First-principles data

compound, theory, interfacial energy σ [J/m2]
film of Tb on GaAs(100), DFT (r2SCAN), -3.97
film of Cu on In2AsP(001), DFT (r2SCAN), 0.916
film of ZrNi2Ga on CdSe(0001), DFT (r2SCAN), -0.42
film of Mo3Si on InGaAs2(001), DFT (r2SCAN), 1.19
NiSi on O-terminated diamond(110), DFT (r2SCAN), -2.29
film of Er on GaSb(110), DFT (r2SCAN), -2.46
film of Pd2Si on ZnS(001), DFT (r2SCAN), 1.36
film of VRh on β-Ga2O3(100), DFT (r2SCAN), 0.90
film of MgB2 on Ge(100), DFT (r2SCAN), 0.76
film of HfSi2 on Ge(111), DFT (r2SCAN), 0.731
film of V2B3 on GaP(110), DFT (r2SCAN), 1.81
"film of Ru2Si on Si(100), with Ba segregation", DFT (r2SCAN), -0.39
film of Ti2Ga on AlN(0001), DFT (r2SCAN), 2.13
film of Ta2Ni on InGaP2(110), DFT (r2SCAN), 0.48
film of HfN on AlGaN2(0001), DFT (r2SCAN), 0.13
Mo3Si on Ge(110), DFT (r2SCAN), 1.58